Calculated properties

With r2SCAN meta-GGA, we obtain for A-type Gd2O3 a Λ50 at 300 K (phonon BTE, r2SCAN) of 12.3 nm and a 4-phonon to total scattering rate ratio for heat-carrying modes (phonon BTE, r2SCAN, 300 K) of 13.0 %.
Calculations on Cu3GaTe4 [No. 31] with r²SCAN+rVV10 yield a Λ50 at 300 K (phonon BTE, r2SCAN) of 107.4 nm and a 4-phonon to total scattering rate ratio for heat-carrying modes (phonon BTE, r2SCAN, 300 K) of 19.7 %.
With r2SCAN meta-GGA, we obtain for LaGa2H2 [P-3m1] a Λ50 at 300 K (phonon BTE, r2SCAN) of 37.6 nm and a 4-phonon to total scattering rate ratio for heat-carrying modes (phonon BTE, r2SCAN, 300 K) of 10.1 %.